First-principles data

Measurements on BP (phase not stated) find a formation enthalpy of -27.6 kcal/mol (298 K, crystalline, fluorine bomb calorimetry).
Task: estimate the PBEsol+D3(BJ) result for wurtzite BP.
Answer: formation enthalpy -0.44 eV per atom

Q: What does DD-RSH-CAM give for Mg2PN3 (space group No. 36)?
A: The calculated bandgap difference (lowest direct − fundamental, DD-RSH-CAM) is 0.86 eV.

Task: estimate the r2SCAN+D4 result for P2Te4O13 (space group P21/c).
Answer: low-frequency dielectric constant 16.7

Q: What does DFT-HSE06 give for Zr3ScCl4 (space group No. 166)?
A: The calculated minimum direct band gap is 0.52 eV.

Task: estimate the DFT-PBEsol result for InBN2 (space group No. 115) ((001) plane strained biaxially by -1%).
Answer: volume per atom 9.8 Å³/atom

Task: estimate the r2SCAN+rVV10 result for Ag3SI (space group No. 146).
Answer: magnetic moment per atom 0.00 Bohr magnetons per atom

Q: What does DFT-r2SCAN give for Sc3SrP3 (space group No. 51)?
A: The largest site-resolved magnetic moment is 0.11 Bohr magnetons, the saturation magnetic polarisation Js is 0.00 T and the abs(P(EF)) is 0.0 %.

Task: estimate the DFT-r2SCAN result for BaHfF6 (space group R-3).
Answer: magnetic moment per atom 0.00 Bohr magnetons per atom

Q: What does r2SCAN+rVV10 give for Ba2TlO3F (space group No. 107)?
A: The calculated Eg is 0.54 eV.

Task: estimate the DFT-r2SCAN result for Mg2Pt3O8 (space group R-3m).
Answer: volume per atom 11.7 Å³/atom

Measurements on BiTeI (P3m1) find an optical gap of 0.46 eV (E parallel to c, possibly direct transition).
Q: What does HSE06+D3 give for BiTeI (space group No. 156)?
A: The calculated Eg is 1.56 eV.

Task: estimate the PBEsol, for the best-conducting or the mean polarisation result for TlBa2PbO6 (space group R-3) (wavelength: 633, thickness: 200).
Answer: lowest plasmon energy (best-conducting or mean polarization) 21.96 eV